First-principles data

Sn3XeO40H88Cl24 (space group P-1) by r²SCAN+rVV10 -> unit cell volume (Z = 1) 1744 Å³